Computed values

formula  space group  functional  remark  total magnetic moment per formula unit [μB]
Co₃Pd₂Fe₃  P3m1, no. 156  HSE06 hybrid DFT  another spin order may be lower  15.60